DFT results

Q: What does r2SCAN meta-GGA give for Ag2Al7CaLa2 (R-3m, no. 166)?
A: The bulk elastic modulus is 74 GPa.

Task: estimate the r2SCAN+rVV10 result for amorphous B69C31 at 2.101 g/cm³ (remark: a learned potential made the glass).
Answer: minimum thermal conductivity at 300 K (Cahill-Pohl model) 1.8 W/(m·K), high-temperature amorphous limit of thermal conductivity (Cahill–Pohl) 3.4 W/(m·K), longitudinal sound speed c_L 11.8 km/s and shear wave velocity 7.14 km/s

Q: What does r2SCAN+U+rVV10 shifted to the HSE06 gap give for Bi2Br8Mn (C2/m, no. 12)?
A: The refractive index n for 589 nm light polarised at 15° to the c axis is 2.34, the refractive index at 589 nm for light polarized at 13° to a is 2.42 and the refractive index n along [010] at λ = 589 nm is 2.56.

Q: What does r2SCAN meta-GGA give for Mn6UO12 (P-1)?
A: The bulk elastic modulus is 118 GPa.